DFT results

## Sr2YTaO6 in No. 87
hybrid DFT (HSE06) results
volume of the conventional unit cell: 281.6 Å³
number of formula units Z: 2
volume per atom: 14.08 Å³

## CoAu2CdZn4 in R-3m
DFT (PBEsol) results
volume of the unit cell (hexagonal axes, 24 atoms): 354.6 Å³
volume per atom: 14.77 Å³

## Sc4Zr2C5 in No. 12
DFT (r2SCAN) results
unit cell volume (22 atoms): 320.3 Å³

## KS in No. 189
SCAN results
cell volume: 358.9 Å³
number of atoms in the cell: 12

## Mg3O2(SeO3) in No. 2
r2SCAN+rVV10 results
cell volume V (18 atoms): 189.4 Å³

## KMn2RhO6 in No. 193
DFT (r2SCAN) results
cell volume: 279.4 Å³
number of formula units Z: 2

## ReFeB2 in No. 38
hybrid DFT (HSE06) results
remark: doubtful
unit cell volume (Z = 2): 74.06 Å³
volume per atom: 9.257 Å³

## Ag2Cu2O2(SeO3) in No. 2
r2SCAN+rVV10 results
volume of the unit cell: 1018 Å³
number of atoms in the cell: 80

## ordered Ge0.5Sn0.5O2 in No. 65
DFT (PBEsol) results
unit cell volume (12 atoms): 129.5 Å³
volume per atom: 10.79 Å³

## C4H8CuF2N2O2 in No. 14
r2SCAN+rVV10 results
unit cell volume: 340.1 Å³
number of formula units Z: 2

## La2Rh2Au in No. 10
DFT (PBEsol) results
cell volume: 110.7 Å³
number of formula units Z: 1

## Mo3Rh in No. 223
hybrid DFT (HSE06) results
conventional cell volume (Z = 2): 119.7 Å³